DFT results

Task: estimate the r²SCAN+rVV10 shifted to the HSE06 gap result for La2YAuTe5 (space group Cmc21).
Answer: calculated onset above band gap 0.42 eV, onset of direct absorption at 10 per μm 1.43 eV, direct absorption at 589 nm 17 per μm and efficiency of an ideal solar cell 0.5 μm thick by direct absorption 10.3 %

Q: What does r²SCAN+rVV10 shifted to the HSE06 gap give for BaNd₂S₄ (space group Pnma) (remark: 4f levels left out)?
A: The calculated onset above band gap is 0.64 eV, the onset of direct absorption at 10 per μm is 3.67 eV, the direct absorption at 589 nm is 0.00 per μm and the efficiency of an ideal solar cell 0.5 μm thick by direct absorption is 3.9 %.

Task: estimate the r²SCAN+rVV10 shifted to the HSE06 gap result for K₃BiNp₂Se₆ (space group C2/m).
Answer: calculated onset above band gap 0.05 eV, direct absorption at 589 nm 0.00 per μm and efficiency of an ideal solar cell 0.5 μm thick by direct absorption 12.2 %

Q: What does r²SCAN+rVV10 shifted to the HSE06 gap give for YPSe2S2 (space group P-1)?
A: The calculated onset above band gap is 0.17 eV, the onset of direct absorption at 10 per μm is 3.45 eV, the direct absorption at 589 nm is 0.00 per μm and the efficiency of an ideal solar cell 0.5 μm thick by direct absorption is 10.9 %.

Q: What does r²SCAN+rVV10 shifted to the HSE06 gap give for K₂BaNpTe₄ (space group P2/m)?
A: The calculated onset above band gap is 0.40 eV, the onset of direct absorption at 10 per μm is 1.70 eV, the direct absorption at 589 nm is 13 per μm and the efficiency of an ideal solar cell 0.5 μm thick by direct absorption is 21.3 %.

Q: What does r²SCAN+rVV10 shifted to the HSE06 gap give for CaPa₂Se₆ (space group C2/m)?
A: The calculated onset above band gap is 0.07 eV, the onset of direct absorption at 10 per μm is 2.55 eV, the direct absorption at 589 nm is 0.00 per μm and the efficiency of an ideal solar cell 0.5 μm thick by direct absorption is 14.3 %.

Q: What does r²SCAN shifted to the HSE06 gap give for K₅Nb(CN)₈ (space group I4̄)?
A: The calculated onset above band gap is 0.26 eV, the onset of direct absorption at 10 per μm is 3.30 eV, the direct absorption at 589 nm is 0.00 per μm and the efficiency of an ideal solar cell 0.5 μm thick by direct absorption is 4.9 %.

Q: What does r²SCAN+rVV10 shifted to the HSE06 gap give for AcGaSe₂ (space group P2₁/m)?
A: The calculated onset above band gap is 0.28 eV, the onset of direct absorption at 10 per μm is 2.72 eV, the direct absorption at 589 nm is 0.00 per μm and the efficiency of an ideal solar cell 0.5 μm thick by direct absorption is 10.0 %.